DFT results

We ran r²SCAN on tetragonal Y₂Rh₄ZnGa₃ (P-4m2) and found that its CIE 1976 lightness is 79, its CIE a* is 1, its CIELAB yellow-blue coordinate b* is -2 and its CIE 1976 a,b chroma is 2.

When Y2Ir4ZnGa3 (P-4m2) is calculated with r²SCAN, the CIE 1976 lightness is 79, the CIE a* is 2, the CIELAB yellow-blue coordinate b* is -1 and the CIE 1976 a,b chroma is 2.

We ran r²SCAN on tetragonal Mg₅Ag₄In₄ (I4/m) and found that its CIE 1976 lightness is 93, its CIE a* is 0.00, its CIELAB yellow-blue coordinate b* is 0.00 and its CIE 1976 a,b chroma is 0.00.

We ran r²SCAN on ZrPdCu2 (Cmcm) and found that its CIE 1976 lightness is 79, its CIE a* is -2, its CIELAB yellow-blue coordinate b* is 2 and its CIE 1976 a,b chroma is 3.

When monoclinic BaSr₂Ag₂ (P2₁/m) is calculated with r²SCAN, the CIE 1976 lightness is 82, the CIE a* is -1, the CIELAB yellow-blue coordinate b* is 9 and the CIE 1976 a,b chroma is 9.

When triclinic Au₅In₂Sb₂ (P-1) is calculated with r²SCAN, the CIE 1976 lightness is 92, the CIE a* is 1, the CIELAB yellow-blue coordinate b* is 2 and the CIE 1976 a,b chroma is 2.

When tetragonal Ta₃Fe₂Ru (P4/mmm) is calculated with r²SCAN, the CIE 1976 lightness is 78, the CIE a* is 1, the CIELAB yellow-blue coordinate b* is 2 and the CIE 1976 a,b chroma is 2.

When orthorhombic BaZnAl (Cmcm) is calculated with r²SCAN+rVV10, the CIE 1976 lightness is 76, the CIE a* is 3, the CIELAB yellow-blue coordinate b* is 1 and the CIE 1976 a,b chroma is 4.

When orthorhombic Mg₇Ni₂In₂ (Immm) is calculated with r²SCAN, the CIE 1976 lightness is 86, the CIE a* is -1, the CIELAB yellow-blue coordinate b* is -4 and the CIE 1976 a,b chroma is 4.

We ran r²SCAN on tetragonal Ho₇Co₄InGe₁₂ (P4/m) and found that its CIE 1976 lightness is 77, its CIE a* is -1, its CIELAB yellow-blue coordinate b* is 3 and its CIE 1976 a,b chroma is 3.

When orthorhombic Ba₂Sr₃Zn₂ (Cmmm) is calculated with r²SCAN, the CIE 1976 lightness is 80, the CIE a* is 0.00, the CIELAB yellow-blue coordinate b* is 10 and the CIE 1976 a,b chroma is 10.

When monoclinic Y₃Cu₂Sn₄ (C2/m) is calculated with r²SCAN, the CIE 1976 lightness is 76, the CIE a* is -1, the CIELAB yellow-blue coordinate b* is 3 and the CIE 1976 a,b chroma is 3.

We ran r²SCAN on tetragonal SrAu₄Al₈Si (P4mm) and found that its CIE 1976 lightness is 65, its CIE a* is 6, its CIELAB yellow-blue coordinate b* is -16 and its CIE 1976 a,b chroma is 17.

When ScCoCuAl (F-43m) is calculated with r²SCAN, the CIE 1976 lightness is 75, the CIE a* is 6, the CIELAB yellow-blue coordinate b* is 9 and the CIE 1976 a,b chroma is 11.

When rhombohedral Zr₆ON (R32) is calculated with r²SCAN, the CIE 1976 lightness is 77, the CIE a* is 1, the CIELAB yellow-blue coordinate b* is 0.00 and the CIE 1976 a,b chroma is 1.

When orthorhombic YZrIr₂Ga₄ (Amm2) is calculated with r²SCAN, the CIE 1976 lightness is 76, the CIE a* is 2, the CIELAB yellow-blue coordinate b* is 2 and the CIE 1976 a,b chroma is 3.

When monoclinic PtAg₂Ga₈ (C2/m) is calculated with r²SCAN, the CIE 1976 lightness is 88, the CIE a* is -1, the CIELAB yellow-blue coordinate b* is 0.00 and the CIE 1976 a,b chroma is 1.

We ran r²SCAN on YZr8 (I4/mmm) and found that its CIE 1976 lightness is 79, its CIE a* is 2, its CIELAB yellow-blue coordinate b* is 2 and its CIE 1976 a,b chroma is 3.

We ran r²SCAN on LuAl (Pbcm) and found that its CIE 1976 lightness is 80, its CIE a* is 2, its CIELAB yellow-blue coordinate b* is 4 and its CIE 1976 a,b chroma is 4.

We ran r²SCAN on monoclinic YPt₂Sn (P2₁/m) and found that its CIE 1976 lightness is 79, its CIE a* is 0.00, its CIELAB yellow-blue coordinate b* is 4 and its CIE 1976 a,b chroma is 4.

When Ca4In3Si (Pmm2) is calculated with r²SCAN, the CIE 1976 lightness is 77, the CIE a* is -1, the CIELAB yellow-blue coordinate b* is 8 and the CIE 1976 a,b chroma is 8.

We ran r²SCAN on hexagonal YMg₃Ag₂ (P6₃/mmc) and found that its CIE 1976 lightness is 79, its CIE a* is 10, its CIELAB yellow-blue coordinate b* is -9 and its CIE 1976 a,b chroma is 14.

When SrAu6Ge4 (I-42m) is calculated with r²SCAN, the CIE 1976 lightness is 83, the CIE a* is -1, the CIELAB yellow-blue coordinate b* is 0.00 and the CIE 1976 a,b chroma is 1.

We ran r²SCAN on cubic CaCePt₄ (F-43m) and found that its CIE 1976 lightness is 79 and its CIE a* is 3.

When cubic Ba₂BiPtO₆ (Fm-3m) is calculated with r²SCAN, the CIE 1976 lightness is 57, the CIE a* is -3, the CIELAB yellow-blue coordinate b* is -10 and the CIE 1976 a,b chroma is 10.

We ran r²SCAN on tetragonal Ca₂Pt₄Ga₃Ge (P-4m2) and found that its CIE 1976 lightness is 85, its CIE a* is -2, its CIELAB yellow-blue coordinate b* is 9 and its CIE 1976 a,b chroma is 9.

When tetragonal Y₂Ti₂O₅Te₂ (I4/mmm) is calculated with r²SCAN+rVV10, the CIE 1976 lightness is 59, the CIE a* is -3, the CIELAB yellow-blue coordinate b* is 0.00 and the CIE 1976 a,b chroma is 3.

When tetragonal AuSnBi₂ (P4/nmm) is calculated with r²SCAN+rVV10, the CIE 1976 lightness is 87, the CIE a* is 0.00, the CIELAB yellow-blue coordinate b* is 1 and the CIE 1976 a,b chroma is 1.

When Y2Rh4IrB4 (Fmmm) is calculated with r²SCAN, the CIE 1976 lightness is 77, the CIE a* is -1, the CIELAB yellow-blue coordinate b* is 6 and the CIE 1976 a,b chroma is 6.

We ran r²SCAN on orthorhombic MgPt₂Cu (Cmmm) and found that its CIE 1976 lightness is 80, its CIE a* is 1, its CIELAB yellow-blue coordinate b* is 0.00 and its CIE 1976 a,b chroma is 1.

We ran r²SCAN on cubic LiCu₂Ge (Fm-3m) and found that its CIE 1976 lightness is 59, its CIE a* is 49, its CIELAB yellow-blue coordinate b* is -17 and its CIE 1976 a,b chroma is 52.

When cubic LiScPtIn (F-43m) is calculated with r²SCAN, the CIE 1976 lightness is 75, the CIE a* is -3, the CIELAB yellow-blue coordinate b* is 5 and the CIE 1976 a,b chroma is 6.